According to LAK, cubic SnS2 (Fd-3m) has a volume of the unit cell (Z = 16) of 1159 Å³. According to BLYP, trigonal W2MoO9 (P-3m1) has a unit cell volume (12 atoms) of 173.0 Å³ and a volume per atom of 14.42 Å³. According to r²SCAN, tetragonal Pr5As4S (I4/m) has a volume of the conventional unit cell (20 atoms) of 551.0 Å³. At the r2SCAN+rVV10 level, trigonal K3H (P-3m1) shows a unit-cell volume (8 atoms) of 362.4 Å³. At the DFT-LDA level, tetragonal P2TaNbO8 (I-4m2) shows a volume of the unit cell of 249.7 Å³ and a number of formula units Z of 2. At the r²SCAN level, Zr3Nb2GaAl3 (P63/mcm) shows a unit cell volume (18 atoms) of 333.5 Å³. At the GGA-PBEsol level, rhombohedral In3Ga4P4As3 (R3m) shows a cell volume V (hexagonal axes, Z = 3) of 985.0 Å³ and a volume per atom of 23.45 Å³. At the r2SCAN+U level, monoclinic NbV3O8 (P2/m) shows a cell volume V of 126.1 Å³ and a number of formula units Z of 1.